{"compound": "Ti2Mo", "space_group": "C2/m", "method": "DFT-r2SCAN", "Ti 3d partial density of states at the Fermi level per eV per Ti atom": 1.23, "Mo 4d partial density of states at the Fermi level per eV per Mo atom": 0.71}